## Er$_5$Ni$_2$Te$_2$ (Cmcm, #63)
r2SCAN results
Bader volume averaged over Er sites: 19.3 Å³
Bader volume averaged over Ni sites: 22.1 Å³
Bader volume averaged over Te sites: 38.0 Å³

## ordered TaW$_{0.75}$Mo$_{0.25}$ (Pmmm, #47)
r2SCAN results
Bader volume averaged over Ta sites: 14.9 Å³
Bader volume averaged over W sites: 19.0 Å³
Bader volume averaged over Mo sites: 17.5 Å³

## MgCrF$_6$ (R-3, #148)
r²SCAN+U results
Bader volume averaged over Mg sites: 4.5 Å³
Bader volume averaged over Cr sites: 6.3 Å³
Bader volume averaged over F sites: 14.2 Å³

## Hf$_2$AuAl$_2$ (P4/mbm, #127)
r2SCAN results
Bader volume averaged over Hf sites: 16.5 Å³
Bader volume averaged over Au sites: 31.1 Å³
Bader volume averaged over Al sites: 12.6 Å³

## Ti$_8$Ta$_2$Nb (C2/m, #12)
r2SCAN results
Bader volume averaged over Ti sites: 14.0 Å³
Bader volume averaged over Ta sites: 27.6 Å³
Bader volume averaged over Nb sites: 26.5 Å³

## tetragonal CsAuBr3 perovskite (I4/mmm, no. 139)
r²SCAN+rVV10 results
Bader volume averaged over Cs sites: 39.4 Å³
Bader volume averaged over Au sites: 21.2 Å³
Bader volume averaged over Br sites: 35.1 Å³

## Ba2Pd4CuGe3 (P-4m2)
r2SCAN results
Bader volume averaged over Ba sites: 24.4 Å³
Bader volume averaged over Pd sites: 21.4 Å³
Bader volume averaged over Cu sites: 15.4 Å³
Bader volume averaged over Ge sites: 19.2 Å³

## Ni$_3$As$_2$Se$_2$ (C2/m, #12)
r2SCAN results
Bader volume averaged over Ni sites: 11.0 Å³
Bader volume averaged over As sites: 18.4 Å³
Bader volume averaged over Se sites: 20.7 Å³

## MgNi2(PO4)2 (C2/c)
r²SCAN+U results
Bader volume averaged over Mg sites: 5.1 Å³
Bader volume averaged over Ni sites: 9.7 Å³
Bader volume averaged over P sites: 2.7 Å³
Bader volume averaged over O sites: 13.9 Å³

## CsUZrTe$_5$ (Pmma, #51)
r²SCAN+rVV10 results
Bader volume averaged over Cs sites: 37.9 Å³
Bader volume averaged over U sites: 22.3 Å³
Bader volume averaged over Zr sites: 14.8 Å³
Bader volume averaged over Te sites: 40.9 Å³

## YMgTl (P-62m, #189)
r2SCAN results
Bader volume averaged over Y sites: 18.8 Å³
Bader volume averaged over Mg sites: 8.5 Å³
Bader volume averaged over Tl sites: 48.6 Å³

## K6InS4 (P63mc)
r²SCAN+rVV10 results
Bader volume averaged over K sites: 24.2 Å³
Bader volume averaged over In sites: 19.1 Å³
Bader volume averaged over S sites: 40.7 Å³